DFT results

According to r²SCAN+rVV10, B$_3$KSe$_5$ [P2$_1$, No. 4] has a volume of the unit cell of 428.6 Å³, a number of atoms in the cell of 18 and a volume per atom of 23.81 Å³.
According to r²SCAN, Cd$_8$S$_2$SeTe$_5$ [P1, No. 1] has a unit cell volume (16 atoms) of 507.4 Å³ and a volume per atom of 31.71 Å³.
At the r²SCAN+rVV10 level, MgCl$_2$·10H$_2$O [C2/m, No. 12] shows a cell volume V (66 atoms) of 550.4 Å³.
According to r²SCAN+rVV10, GaS$_4$Ta$_4$Te$_4$ [F$\bar{4}$3m, No. 216] has a unit-cell volume (52 atoms) of 1270 Å³ and a volume per atom of 24.43 Å³.
At the PET-OMat-S (machine-learned potential) level, Sr2PdAu3Ge4 [I212121] shows a volume of the unit cell of 868.5 Å³ and a number of atoms in the cell of 40.
At the GGA-PBEsol level, NiSe$_8$Zn$_5$ [F$\bar{4}$3m, No. 216] shows a unit-cell volume of 1138 Å³ and a number of formula units Z of 4.
At the HSE level, Se$_7$Sn$_5$ [C2/m, No. 12] shows a volume of the conventional unit cell of 664.3 Å³ and a number of formula units Z of 2.
At the BEEF-vdW level, IrRu$_5$ [P$\bar{6}$2m, No. 189] shows a conventional cell volume of 84.04 Å³ and a number of atoms in the cell of 6.
According to r²SCAN, CaHLaSn [P4/nmm, No. 129] has a unit-cell volume of 197.9 Å³ and a number of atoms in the cell of 8.
According to MACE-MPA-0 (machine-learned potential), GeO$_4$Ti [I4$_1$/a, No. 88] has a cell volume V of 233.3 Å³ and a number of formula units Z of 4.
At the r²SCAN level, MgHgSe2 [P-4m2] shows a volume of the unit cell (4 atoms) of 111.4 Å³.
At the r²SCAN level, magnesium scandium selenide [I$\bar{4}$2d, No. 122] shows a unit cell volume (28 atoms) of 664.4 Å³.